PBEsol+D3 gives H6SeSBr2 [R3m] (remark: doubtful: it relaxed to a cell whose proportions differ from the given one's by over 8%) a unit cell volume (hexagonal axes) of 427.3 Å³, a number of formula units Z of 3 and a volume per atom of 14.24 Å³.

revPBE+D3 predicts that InAl2Bi3 [P3m1] has a unit cell volume (Z = 1) of 208.9 Å³.